Simulation summary

DFT (r2SCAN) predicts that Ru₂AsSi (No. 225) has a cell volume of 214.7 Å³, a number of atoms in the cell of 16 and a volume per atom of 13.42 Å³.
DFT (r2SCAN) gives Ta2PtPd (Amm2) a cell volume of 131.5 Å³ and a number of atoms in the cell of 8.
DFT (r2SCAN) gives ordered Hf₀.₅Ti₀.₅O₂ (No. 65) a cell volume (12 atoms) of 137.6 Å³.
PET-OMat-S (machine-learned potential) gives Sn₄Ge₅Si₅ (No. 160) a cell volume (hexagonal axes) of 1090 Å³, a number of formula units Z of 3 and a volume per atom of 25.96 Å³.
optB86b-vdW predicts that KV₄O₁₀ (No. 63) has a cell volume of 792.6 Å³ and a number of atoms in the cell of 60.
DFT (r2SCAN) predicts that MoO₃ (molybdic anhydride) (No. 63) has a cell volume of 209.0 Å³ and a number of atoms in the cell of 16.
r2SCANh gives CaMoO₃ (No. 62) a cell volume of 236.4 Å³, a number of formula units Z of 4 and a volume per atom of 11.82 Å³.
r2SCAN+rVV10 predicts that PbThO₄ (No. 14) has a cell volume of 343.7 Å³ and a number of formula units Z of 4.
DFT (r2SCAN) predicts that LaYNi₂Ge₄ (No. 38) has a cell volume (Z = 2) of 295.3 Å³.
DFT (r2SCAN) gives orthorhombic copper germanium selenide a cell volume (Z = 2) of 259.6 Å³.
DFT (r2SCAN) predicts that TiCuP (No. 129) has a cell volume of 78.54 Å³ and a number of atoms in the cell of 6.
DFT (r2SCAN) gives ZrAuIn (F-43m) a cell volume of 270.7 Å³ and a number of formula units Z of 4.